Simulation summary

## Pa2O4F in R-3m
r²SCAN results
electric field gradient Vzz at F: 6.87 ×10²¹ V/m²
fluorine electric field gradient (EFG) asymmetry parameter: 0.10

## barium iron scandium oxide Ba2FeScO5 in P21/m
r2SCAN+U results
electric field gradient Vzz at Fe: -5.59 ×10²¹ V/m²
iron electric field gradient (EFG) asymmetry parameter: 0.31
electric field gradient Vzz at Sc: 4.92 ×10²¹ V/m²
scandium electric field gradient (EFG) asymmetry parameter: 0.08
size of the Sc NMR quadrupolar coupling CQ: 26.2 MHz
highest nuclear quadrupole resonance frequency of scandium: 5.60 MHz

## chromium fluoride CrF4 in P21/c
r2SCAN+U+rVV10 results
electric field gradient Vzz at Cr: 12.3 ×10²¹ V/m²
chromium electric field gradient (EFG) asymmetry parameter: 0.45
size of the Cr NMR quadrupolar coupling CQ: 44.7 MHz
highest nuclear quadrupole resonance frequency of chromium: 23.1 MHz

## MgTaNi2 intermetallic in P4/mmm
r²SCAN results
electric field gradient Vzz at Ta: -0.71 ×10²¹ V/m²
tantalum electric field gradient (EFG) asymmetry parameter: 0.00
size of the Ta NMR quadrupolar coupling CQ: 54.4 MHz
highest nuclear quadrupole resonance frequency of tantalum: 11.7 MHz
electric field gradient Vzz at Ni: -0.60 ×10²¹ V/m²
nickel electric field gradient (EFG) asymmetry parameter: 0.00

## ordered Pd3In0.5Al0.5 in P4/mmm
r²SCAN results
electric field gradient Vzz at In: 1.28 ×10²¹ V/m²
indium electric field gradient (EFG) asymmetry parameter: 0.00
size of the In NMR quadrupolar coupling CQ: 23.8 MHz
highest nuclear quadrupole resonance frequency of indium: 3.97 MHz
electric field gradient Vzz at Al: -0.20 ×10²¹ V/m²
aluminum electric field gradient (EFG) asymmetry parameter: 0.00

## V4Co5 intermetallic in I4/mmm
r²SCAN results
electric field gradient Vzz at V: -0.72 ×10²¹ V/m²
vanadium electric field gradient (EFG) asymmetry parameter: 0.29
size of the V NMR quadrupolar coupling CQ: 0.901 MHz
highest nuclear quadrupole resonance frequency of vanadium: 0.191 MHz

## NiCuGa6 in Cmmm
r²SCAN results
electric field gradient Vzz at Ni: -1.14 ×10²¹ V/m²
nickel electric field gradient (EFG) asymmetry parameter: 0.49
size of the Ni NMR quadrupolar coupling CQ: 4.45 MHz
highest nuclear quadrupole resonance frequency of nickel: 2.31 MHz
electric field gradient Vzz at Cu: 1.53 ×10²¹ V/m²
copper electric field gradient (EFG) asymmetry parameter: 0.40

## BiCuP2Se6 in R-3
r2SCAN+rVV10 results
electric field gradient Vzz at Bi: 3.01 ×10²¹ V/m²
bismuth electric field gradient (EFG) asymmetry parameter: 0.00
size of the Bi NMR quadrupolar coupling CQ: 30.7 MHz
highest nuclear quadrupole resonance frequency of bismuth: 5.12 MHz
electric field gradient Vzz at Cu: 5.32 ×10²¹ V/m²
copper electric field gradient (EFG) asymmetry parameter: 0.00

## strontium lanthanum plutonium oxide Sr2LaPuO6 in P21/c
r2SCAN+U results
electric field gradient Vzz at Sr: -6.09 ×10²¹ V/m²
strontium electric field gradient (EFG) asymmetry parameter: 0.59
size of the Sr NMR quadrupolar coupling CQ: 44.9 MHz
highest nuclear quadrupole resonance frequency of strontium: 7.27 MHz
electric field gradient Vzz at La: 6.43 ×10²¹ V/m²
lanthanum electric field gradient (EFG) asymmetry parameter: 0.57

## Tl2CaF8 in C2/m
r²SCAN results
electric field gradient Vzz at Tl: -18.4 ×10²¹ V/m²
thallium electric field gradient (EFG) asymmetry parameter: 0.41
electric field gradient Vzz at Ca: 3.79 ×10²¹ V/m²
calcium electric field gradient (EFG) asymmetry parameter: 0.29
size of the Ca NMR quadrupolar coupling CQ: 3.74 MHz
highest nuclear quadrupole resonance frequency of calcium: 0.794 MHz

## barium iron molybdenum oxide Ba4Fe3MoO12 in P4/mmm
r2SCAN+U results
electric field gradient Vzz at Ba: -2.54 ×10²¹ V/m²
barium electric field gradient (EFG) asymmetry parameter: 0.41
size of the Ba NMR quadrupolar coupling CQ: 14.5 MHz
highest nuclear quadrupole resonance frequency of barium: 7.44 MHz
electric field gradient Vzz at Mo: -4.92 ×10²¹ V/m²
molybdenum electric field gradient (EFG) asymmetry parameter: 0.00

## NbSeS in R3m
r2SCAN+rVV10 results
electric field gradient Vzz at S: -2.89 ×10²¹ V/m²
sulfur electric field gradient (EFG) asymmetry parameter: 0.11
size of the S NMR quadrupolar coupling CQ: 4.84 MHz
highest nuclear quadrupole resonance frequency of sulfur: 2.43 MHz